Calculated properties

hybrid DFT (HSE06) predicts that AlGa7Sb8(100) surface (F-43m) (outermost layer half a plane of Ga, subsurface 4 Sb, from the bulk band edges) has a surface ionization energy of 4.61 eV.

DFT (r2SCAN) gives Sc5Sb2As2 (Cmce) an electrons per atom (filled shells, Sc 3d) of 1.9, a band centre from the Fermi level (filled shells, Sc 3d) of -2.33 eV, an electrons per atom (filled shells, Sb 5s) of 1.6, a band centre from the Fermi level (filled shells, Sb 5s) of -9.92 eV, an electrons per atom (filled shells, Sb 5p) of 4.0 and a band centre from the Fermi level (filled shells, Sb 5p) of -3.06 eV.